When Ba4Mn3ZrO12 (R-3m) (at 300 K) is calculated with r²SCAN+U, the lattice contribution to the thermal conductivity is 5.4 W/mK, the isotopically pure lattice thermal conductivity is 5.5 W/mK, the polycrystalline lattice thermal conductivity (100 nm grain size) is 3.8 W/mK, the phonon thermal diffusivity is 2.2 mm²/s, the heat capacity at constant volume (Cv) is 2.45 MJ/(m³ K) and the Cv-weighted anharmonic phonon linewidth as % of frequency is 1.4. We ran HSE06 on AgRh5S8 (F-43m) and found that its computed band gap in one spin channel is 1.01 eV. In the lab, NbC0.5 (alloy, orthorhombic) shows a band gap of 0 eV (a metal, no gap). When Nb2C (Pbcn) is calculated with r²SCAN, the computed energy gap is 0.0 eV. We ran r²SCAN on Tl2TaNbO6 (R3) and found that its computed EP at the smallest direct gap is 0.00 eV.